DFT results

RhAgO$_{2}$ (P6$_{3}$/mmc) was studied in r2SCAN+U+rVV10, where its density equals 8.00 g/cm^3 and its E$_{hull}$ (compound itself excluded from the hull) equals 10 meV per atom.
ZnB3As3Se (R3m) was studied in r2SCAN, where its density equals 5.25 g/cm^3, its E$_{hull}$ (compound itself excluded from the hull) equals 365 meV per atom and its energy of cohesion equals 3.84 eV/atom.